Task: estimate the GGA-PBEsol result for Ti substituting for Al (site 2 of 3) in Al3B5P5As3 (P3m1) (1 in 9).
Answer: ΔE_sub 0.40 eV

Task: estimate the r2SCAN+SOC result for Pb substituting for In in SrPtIn (P31m) (1 in 9) (remark: doubtful: it includes the strain energy of another functional's geometry).
Answer: ΔE_sub 0.24 eV

Q: What does HSE give for the Sb_{Mo} defect in β-MoZnO4 (1 out of 4) (remark: doubtful: it includes the strain energy of another functional's geometry)?
A: The ΔE_sub is 4.85 eV.

Q: What does r2SCAN+rVV10 give for Mn substituting for Zn in chalcopyrite ZnSiAs2 (I-42d) (1 in 10)?
A: The ΔE_sub is 0.22 eV.